Q: What does PBE give for Ni3Ti-type HfPd3?
A: The density is 12.77 g/cm³, the energy above competing phases is -121 meV/atom, the cohesive energy is 5.25 eV/atom and the states at Fermi level is 0.16 per eV per atom.

Task: estimate the r²SCAN+rVV10 result for BaBi2 (Cmcm).
Answer: density 8.37 g/cm³, cohesive energy 3.23 eV/atom and states at Fermi level 0.244 per eV per atom

Q: What does r²SCAN+U give for MnV2O7 (R-3, rhombohedral)?
A: The density is 2.95 g/cm³ and the energy above competing phases is 8 meV/atom.

Task: estimate the r2SCAN result for BaTaO3 (Pm-3m, cubic).
Answer: density 8.88 g/cm³, energy above competing phases 40 meV/atom, cohesive energy 6.85 eV/atom and states at Fermi level 0.23 per eV per atom